Computed values

Q: What does r2SCAN give for Ag2Au6Sn (C2/m)?
A: The EFG Vzz (Ag) is -1.34 ×10²¹ V/m², the asymmetry parameter η of the Ag EFG tensor is 0.25, the EFG Vzz (Sn) is 2.70 ×10²¹ V/m² and the asymmetry parameter η of the Sn EFG tensor is 0.37.

Q: What does r2SCAN give for CaRuO3 (P6322)?
A: The EFG Vzz (Ca) is -0.02 ×10²¹ V/m², the EFG Vzz (Ru) is 2.92 ×10²¹ V/m², the asymmetry parameter η of the Ru EFG tensor is 0.08, the Ru NQCC (absolute value) is 32.5 MHz, the Ru NQR frequency ν_NQR (highest line) is 9.72 MHz and the EFG Vzz (O) is -6.02 ×10²¹ V/m².

Task: estimate the r2SCAN+rVV10 result for NaBC6H3F5 (P21).
Answer: EFG Vzz (Na) 0.87 ×10²¹ V/m², asymmetry parameter η of the Na EFG tensor 0.51, Na NQCC (absolute value) 2.20 MHz, Na NQR frequency ν_NQR (highest line) 1.15 MHz, EFG Vzz (B) 0.22 ×10²¹ V/m² and asymmetry parameter η of the B EFG tensor 0.65

Task: estimate the r2SCAN result for Y2FeGa3 (P63/mmc).
Answer: EFG Vzz (Y) 5.08 ×10²¹ V/m², asymmetry parameter η of the Y EFG tensor 0.07, EFG Vzz (Fe) -2.86 ×10²¹ V/m², asymmetry parameter η of the Fe EFG tensor 0.02, EFG Vzz (Ga) -7.96 ×10²¹ V/m² and asymmetry parameter η of the Ga EFG tensor 0.54

Task: estimate the r2SCAN result for Mg2CdZnS4 (I-42m).
Answer: EFG Vzz (Mg) 0.068 ×10²¹ V/m², asymmetry parameter η of the Mg EFG tensor 0.00, Mg NQCC (absolute value) 0.327 MHz, Mg NQR frequency ν_NQR (highest line) 0.098 MHz, EFG Vzz (Cd) 2.06 ×10²¹ V/m² and asymmetry parameter η of the Cd EFG tensor 0.00

Q: What does r2SCAN+rVV10 give for C6H4BF3O2 (P21/c)?
A: The EFG Vzz (B) is 2.90 ×10²¹ V/m², the asymmetry parameter η of the B EFG tensor is 0.27, the B NQCC (absolute value) is 2.84 MHz and the B NQR frequency ν_NQR (highest line) is 1.44 MHz.

Q: What does r2SCAN give for Ca2CoNi3As4 (P-4m2)?
A: The EFG Vzz (Ca) is 0.43 ×10²¹ V/m², the asymmetry parameter η of the Ca EFG tensor is 0.37, the Ca NQCC (absolute value) is 0.423 MHz, the Ca NQR frequency ν_NQR (highest line) is 0.089 MHz, the EFG Vzz (Co) is -4.69 ×10²¹ V/m² and the asymmetry parameter η of the Co EFG tensor is 0.00.

Q: What does r2SCAN give for Ba5Zn4Al (P4/mmm)?
A: The EFG Vzz (Al) is -1.02 ×10²¹ V/m², the asymmetry parameter η of the Al EFG tensor is 0.00, the Al NQCC (absolute value) is 3.63 MHz and the Al NQR frequency ν_NQR (highest line) is 1.09 MHz.

Task: estimate the r2SCAN+U result for Sr3LaFe4O12 (Im-3m).
Answer: EFG Vzz (Sr) -1.22 ×10²¹ V/m², asymmetry parameter η of the Sr EFG tensor 0.00, Sr NQCC (absolute value) 9.00 MHz, Sr NQR frequency ν_NQR (highest line) 1.50 MHz, EFG Vzz (La) 0.00 ×10²¹ V/m² and EFG Vzz (Fe) -0.57 ×10²¹ V/m²

Task: estimate the r2SCAN+rVV10 result for RbTlPSe4 (P21/m).
Answer: EFG Vzz (P) 1.70 ×10²¹ V/m² and asymmetry parameter η of the P EFG tensor 0.80

Task: estimate the r2SCAN+rVV10 result for TlTcHBr6 (P1).
Answer: EFG Vzz (Tl) -7.73 ×10²¹ V/m², asymmetry parameter η of the Tl EFG tensor 0.44, EFG Vzz (Tc) 7.38 ×10²¹ V/m², asymmetry parameter η of the Tc EFG tensor 0.07, Tc NQCC (absolute value) 23.0 MHz and Tc NQR frequency ν_NQR (highest line) 3.83 MHz

Q: What does r2SCAN give for V12Rh3Ga (Pmmm)?
A: The EFG Vzz (Ga) is -0.39 ×10²¹ V/m², the asymmetry parameter η of the Ga EFG tensor is 0.75, the Ga NQCC (absolute value) is 1.63 MHz and the Ga NQR frequency ν_NQR (highest line) is 0.888 MHz.